Simulation summary

bcc lithium was studied in WC, where its conventional cell volume equals 40.19 Å³, its number of atoms in the cell equals 2 and its volume per atom equals 20.10 Å³. Ti₅MoRh₄ (P4/mmm, #123) was studied in DFT-PBEsol, where its unit cell volume (10 atoms) equals 146.2 Å³. MgZnGe₂O₆ (Cm, #8) was studied in DFT-PBE, where its unit cell volume equals 230.3 Å³ and its number of formula units Z equals 2. Within DFT-PBEsol, ScTiN2 (P4/mmm) is found to have a cell volume (Z = 1) of 40.61 Å³. TaW2Ge (P4/mmm) was studied in DFT-r2SCAN, where its unit cell volume (Z = 20) equals 1282 Å³. Within DFT-PBEsol, Cd₂HgS₂Se (I4̄m2, #119) is found to have a cell volume V of 313.9 Å³, a number of formula units Z of 2 and a volume per atom of 26.16 Å³. TaIrSi (Pnma) was studied in DFT-r2SCAN, where its volume of the unit cell equals 176.0 Å³ and its number of formula units Z equals 4. Within DFT-PBE, ScPb₂TaO₆ (Pmm2, #25) is found to have a volume of the conventional unit cell of 141.9 Å³ and a number of atoms in the cell of 10. Within DFT-r2SCAN, PtIn2 (Fm-3m) is found to have a unit cell volume of 262.9 Å³ and a number of atoms in the cell of 12. Within DFT-r2SCAN, epsilon-tricopper antimonide (Pmmn, #59) is found to have a unit cell volume (8 atoms) of 116.8 Å³ and a volume per atom of 14.60 Å³. Within DFT-r2SCAN, Mn₁₆NiRh₁₅Si₁₆ (Cm, #8) is found to have a volume of the unit cell of 1326 Å³ and a number of formula units Z of 2. Within MACE-MPA-0 (machine-learned potential), Ru₂C (Pnnm, #58) (remark: doubtful: it relaxed to a cell whose proportions differ from the given one's by over 8%) is found to have a unit cell volume of 68.93 Å³ and a number of atoms in the cell of 6. CeMgS3 (P21/m) was studied in DFT-r2SCAN, where its conventional cell volume equals 213.1 Å³ and its number of atoms in the cell equals 10. MgFe₂₂B₆ (Fm3̄m, #225) was studied in DFT-r2SCAN, where its cell volume equals 1231 Å³ and its number of atoms in the cell equals 116. In2Ga2Al2SbAs5 (P1) was studied in DFT (LDA), where its conventional cell volume (Z = 1) equals 297.7 Å³. HfPtS₄ (P2/m, #10) was studied in DFT (LDA), where its unit cell volume equals 113.4 Å³ and its number of atoms in the cell equals 6.